Ba3PdBi2 (Pnma) by r2SCAN+rVV10 → Ba 5p electron count per atom (filled states) 6.0, VBM-referenced center of mass of the occupied Ba 5p partial DOS -13.88 eV, Pd 4d electron count per atom (filled states) 9.6, VBM-referenced center of mass of the occupied Pd 4d partial DOS -2.34 eV, Bi 6s electron count per atom (filled states) 1.8, VBM-referenced center of mass of the occupied Bi 6s partial DOS -10.09 eV